{"formula": "PtHfSr2O6", "sg": "C2/m", "case": "+1.5% isotropic strain within the (001) plane", "xc": "DFT-r2SCAN", "average volume per atom [Å³ per atom]": 13}
{"formula": "Zn2FeMn", "sg": "Fm-3m", "xc": "DFT-PBEsol", "average volume per atom [Å³ per atom]": 12}
{"formula": "Mo2La4O11", "sg": "P42/n", "xc": "r2SCAN+U", "average volume per atom [Å³ per atom]": 14}
{"formula": "SrAl2SnO6", "sg": "R3", "xc": "DFT-PBEsol", "average volume per atom [Å³ per atom]": 11}